- CaNiRhGa$_{2}$ (No. 119): r2SCAN absolute value of the nuclear quadrupole coupling constant of nickel 0.870 MHz, maximum nickel nuclear quadrupole resonance (NQR) frequency 0.435 MHz, main component V$_{zz}$ of the EFG tensor at Rh 0.55 ×10²¹ V/m², EFG asymmetry (Rh) 0.00, main component V$_{zz}$ of the EFG tensor at Ga -2.78 ×10²¹ V/m², EFG asymmetry (Ga) 0.09